Compound, Symmetry, System, Theory, Remark, Result
tetragonal YRh2As2, "P4/nmm, no. 129", "neutral vacant Y site (Va_Y), 30-atom simulation cell", r2SCAN-L, -, density of states N(E) averaged over approximately EF ± 0.4 eV 0.595 states/eV per atom
orthorhombic W3Zn2CdAl6, "Fmmm, no. 69", -, DFT (PBEsol), doubtful: it relaxed to a cell whose proportions differ from the given one's by over 8%, density of states N(E) averaged over approximately EF ± 0.4 eV 0.135 states/eV per atom; G_Hill 104.1 GPa; E_VRH 256.1 GPa; highest Γ-point phonon frequency of the simulation cell 392.2 cm-1; mixing energy relative to WZnAl2 and WCdAl2 in the I4/mmm structure 11.78 meV atom⁻¹; VRH Poisson's ratio 0.230
cubic SrAu4Sb, "F-43m, no. 216", "neutral vacant Sr site (Va_Sr), 24-atom simulation cell", DFT (r2SCAN), -, density of states N(E) averaged over approximately EF ± 0.4 eV 0.366 states/eV per atom
C15 HfCr2, -, "neutral vacant Hf site (Va_Hf), 24-atom simulation cell", revTPSS, -, density of states N(E) averaged over approximately EF ± 0.4 eV 1.065 states/eV per atom
triclinic MoWCoNi2Si4, "P1, no. 1", -, hybrid DFT (HSE06), -, density of states N(E) averaged over approximately EF ± 0.4 eV 0.331 states/eV per atom
monoclinic Ge2SiC, "Pm, no. 6", "neutral vacant Si site (Va_Si) (next to 2 Ge and 2 Si), 24-atom simulation cell", r2SCAN-L, "doubtful: the average over energy may be far from the value at the Fermi level itself, and can even change the other way", density of states N(E) averaged over approximately EF ± 0.4 eV 0.131 states/eV per atom
orthorhombic Cu4Zn2SiGeO4Te4, "Amm2, no. 38", -, DFT (PBEsol), -, density of states N(E) averaged over approximately EF ± 0.4 eV 0.232 states/eV per atom
monoclinic Ca2Pd2Al2SiGe, "Pm, no. 6", "SL with (m, n) = (2, 2)", DFT (PBEsol), -, density of states N(E) averaged over approximately EF ± 0.4 eV 0.435 states/eV per atom